Computed values

CCSD(T) embedded in RPA+ predicts that diffusion of interstitial nitrogen in Al2O3 (θ-phase, charge state -3) (remark: this method missed its lab check) has a diffusion barrier along [0 1 0] of 1.50 eV. r2SCAN predicts that LaAuGe (space group P-6m2) has an unscreened Drude plasma energy of 2.92 eV, a minimum unscreened plasma energy over polarizations of 2.60 eV, a lowest plasmon frequency of 12.20 eV, an αs (opaque sample) of 52 %, a daylight transmission at 10 nm thickness of 34 % and a hyperbolic spectral bandwidth Δ(ħω) of 0.00 eV.